DFT results

When the (001) surface of Cs2RbFe(CN)6 (space group P21/c) (ending in N (out of CsN) over Cs (out of CsN) and C) is calculated with r²SCAN, the filled surface states above valence top is 0.18 eV and the tensile surface stress averaged over directions is -0.1 N/m.
We ran r²SCAN on monoclinic Al4CdO7(1 1 1) (space group No. 15) (terminated by O over Cd, Al and O) and found that its filled surface states above valence top is 0.77 eV, its empty surface states below conduction bottom is 0.11 eV and its tensile surface stress averaged over directions is 0.6 N/m.